{"formula": "BiCuO3", "sg": "Pnma", "xc": "r2SCAN", "energy above the convex hull [meV per atom]": 28, "crystal binding energy relative to isolated atoms [eV per atom]": 3.90, "volumetric mass density [g/cm^3]": 7.38, "formation energy with SOC [eV per atom]": -0.869}
{"formula": "Na2C2O4N8·3H2O", "sg": "C2", "xc": "r2SCAN", "energy above the convex hull [meV per atom]": 477, "crystal binding energy relative to isolated atoms [eV per atom]": 4.05, "volumetric mass density [g/cm^3]": 1.93}
{"formula": "C9H8N2O7", "sg": "Fdd2", "xc": "r2SCAN+rVV10", "energy above the convex hull [meV per atom]": 323, "crystal binding energy relative to isolated atoms [eV per atom]": 4.97, "volumetric mass density [g/cm^3]": 1.78}
{"formula": "ZnMo2O7", "sg": "P21", "xc": "r2SCAN", "energy above the convex hull [meV per atom]": 52, "crystal binding energy relative to isolated atoms [eV per atom]": 5.23, "volumetric mass density [g/cm^3]": 3.39}
{"formula": "CdZrF6", "sg": "Fm-3m", "xc": "r2SCAN", "energy above the convex hull [meV per atom]": 37, "crystal binding energy relative to isolated atoms [eV per atom]": 4.94, "volumetric mass density [g/cm^3]": 3.48}
{"formula": "Rb2MgZnBi2", "sg": "Ibam", "xc": "r2SCAN+rVV10", "energy above the convex hull [meV per atom]": 23, "crystal binding energy relative to isolated atoms [eV per atom]": 2.18, "volumetric mass density [g/cm^3]": 5.59, "formation energy with SOC [eV per atom]": -0.450}
{"formula": "SrMg5Sb4", "sg": "P-3m1", "xc": "r2SCAN+rVV10", "energy above the convex hull [meV per atom]": 8, "crystal binding energy relative to isolated atoms [eV per atom]": 2.92, "volumetric mass density [g/cm^3]": 4.14, "formation energy with SOC [eV per atom]": -0.704}
{"formula": "MoO(OH)", "sg": "P21/m", "xc": "r2SCAN+U+rVV10", "energy above the convex hull [meV per atom]": 0.0, "volumetric mass density [g/cm^3]": 5.14}
{"formula": "RuIn3", "sg": "P42/mnm", "xc": "r2SCAN", "energy above the convex hull [meV per atom]": 0.0, "crystal binding energy relative to isolated atoms [eV per atom]": 3.62, "volumetric mass density [g/cm^3]": 8.22}
{"formula": "C28H16Cd2N4O8", "sg": "P-1", "xc": "r2SCAN+rVV10", "energy above the convex hull [meV per atom]": 205, "crystal binding energy relative to isolated atoms [eV per atom]": 5.41, "volumetric mass density [g/cm^3]": 2.13}
{"formula": "EuCrAmSnO6", "sg": "F-43m", "xc": "r2SCAN+U", "remark": "One compound that might be among its lowest competing phases, EuCr4Am3O12 (structure by analogy, space group Pm, with 20 atoms in its primitive cell), went uncalculated, so the energy above the hull may be too low", "energy above the convex hull [meV per atom]": 127}
{"formula": "CsSmMo2O8", "sg": "P-3m1", "xc": "r2SCAN", "remark": "4f levels left out", "energy above the convex hull [meV per atom]": 39, "volumetric mass density [g/cm^3]": 3.80}
{"formula": "CaAg2RuF8", "sg": "P2/m", "xc": "r2SCAN", "energy above the convex hull [meV per atom]": 64, "crystal binding energy relative to isolated atoms [eV per atom]": 4.01, "volumetric mass density [g/cm^3]": 4.86}
{"formula": "Li4CuTeO6", "sg": "C2", "xc": "r2SCAN", "energy above the convex hull [meV per atom]": 9, "crystal binding energy relative to isolated atoms [eV per atom]": 4.17, "volumetric mass density [g/cm^3]": 4.68, "formation energy with SOC [eV per atom]": -1.703}
{"formula": "RbInBr2", "sg": "Pmmn", "xc": "r2SCAN+rVV10", "energy above the convex hull [meV per atom]": 57, "crystal binding energy relative to isolated atoms [eV per atom]": 2.93, "volumetric mass density [g/cm^3]": 3.96}
{"formula": "TlPtIO6", "sg": "P312", "xc": "r2SCAN", "energy above the convex hull [meV per atom]": 90, "crystal binding energy relative to isolated atoms [eV per atom]": 3.41, "volumetric mass density [g/cm^3]": 7.04, "formation energy with SOC [eV per atom]": -0.496}
{"formula": "Na2Mn2Br7", "sg": "C2/m", "xc": "r2SCAN+U+rVV10", "energy above the convex hull [meV per atom]": 115, "volumetric mass density [g/cm^3]": 3.39}
{"formula": "RbScAs2O7", "sg": "P21/c", "xc": "r2SCAN", "energy above the convex hull [meV per atom]": 0.0, "crystal binding energy relative to isolated atoms [eV per atom]": 4.91, "volumetric mass density [g/cm^3]": 3.69}
{"formula": "NaPb2AcSe4", "sg": "I4/mmm", "xc": "r2SCAN+rVV10", "energy above the convex hull [meV per atom]": 0.0, "crystal binding energy relative to isolated atoms [eV per atom]": 4.09, "volumetric mass density [g/cm^3]": 6.94, "formation energy with SOC [eV per atom]": -1.286}
{"formula": "Sr5Zn4", "sg": "C2/m", "xc": "r2SCAN", "energy above the convex hull [meV per atom]": 29, "crystal binding energy relative to isolated atoms [eV per atom]": 1.80, "volumetric mass density [g/cm^3]": 3.76}
{"formula": "Cs3Rb2I5", "sg": "C2/m", "xc": "r2SCAN+rVV10", "energy above the convex hull [meV per atom]": 28, "crystal binding energy relative to isolated atoms [eV per atom]": 2.86, "volumetric mass density [g/cm^3]": 3.76, "formation energy with SOC [eV per atom]": -1.725}
{"formula": "Cs2NaUOF5", "sg": "I4mm", "xc": "r2SCAN+U", "energy above the convex hull [meV per atom]": 43, "volumetric mass density [g/cm^3]": 5.48}
{"formula": "SrCu2SiSe4", "sg": "I222", "xc": "r2SCAN", "energy above the convex hull [meV per atom]": 45, "crystal binding energy relative to isolated atoms [eV per atom]": 3.89, "volumetric mass density [g/cm^3]": 4.92}
{"formula": "C16H10BrNO2", "sg": "P-1", "xc": "r2SCAN+rVV10", "energy above the convex hull [meV per atom]": 277, "crystal binding energy relative to isolated atoms [eV per atom]": 5.37, "volumetric mass density [g/cm^3]": 1.70}
{"formula": "C5H4O4N2", "sg": "P21", "xc": "r2SCAN+rVV10", "energy above the convex hull [meV per atom]": 588, "crystal binding energy relative to isolated atoms [eV per atom]": 4.75, "volumetric mass density [g/cm^3]": 1.76}
{"formula": "K4Ce3TiS8", "sg": "R-3m", "xc": "r2SCAN+rVV10", "energy above the convex hull [meV per atom]": 55, "crystal binding energy relative to isolated atoms [eV per atom]": 4.85, "volumetric mass density [g/cm^3]": 3.48}
{"formula": "Tl4Ce3YS8", "sg": "R-3m", "xc": "r2SCAN+rVV10", "energy above the convex hull [meV per atom]": 4, "crystal binding energy relative to isolated atoms [eV per atom]": 4.90, "volumetric mass density [g/cm^3]": 5.97, "formation energy with SOC [eV per atom]": -1.647}
{"formula": "NH4PdCl3", "sg": "P-4m2", "xc": "r2SCAN", "energy above the convex hull [meV per atom]": 12, "crystal binding energy relative to isolated atoms [eV per atom]": 3.13, "volumetric mass density [g/cm^3]": 3.15}
{"formula": "C13H14O3S2", "sg": "P21", "xc": "r2SCAN+rVV10", "energy above the convex hull [meV per atom]": 193, "crystal binding energy relative to isolated atoms [eV per atom]": 4.80, "volumetric mass density [g/cm^3]": 1.46}
{"formula": "CuMoO4", "sg": "P2/c", "xc": "r2SCAN+U", "energy above the convex hull [meV per atom]": 17, "volumetric mass density [g/cm^3]": 5.68}
{"formula": "Y7SbP5", "sg": "Cmcm", "xc": "r2SCAN+rVV10", "energy above the convex hull [meV per atom]": 0.0, "crystal binding energy relative to isolated atoms [eV per atom]": 5.62, "volumetric mass density [g/cm^3]": 4.71, "formation energy with SOC [eV per atom]": -1.701}
{"formula": "LiYW2O8", "sg": "P2/c", "experiment": "density = 6.73 g/cm³ (wolframite type, single crystal)", "xc": "r2SCAN", "energy above the convex hull [meV per atom]": 0.0, "crystal binding energy relative to isolated atoms [eV per atom]": 6.45, "volumetric mass density [g/cm^3]": 6.73, "formation energy with SOC [eV per atom]": -2.740}